Computed values

low-pressure Mg3BN3; r²SCAN+rVV10; mass density: 2.43 g/cm^3; E_compound − E_competing phases: 19 meV atom⁻¹; cohesive energy Ec: 4.81 eV per atom [measured: density 2.4 g/cm³ (hexagonal, Mg3BN3(I), low-pressure phase, calculated from lattice parameters)]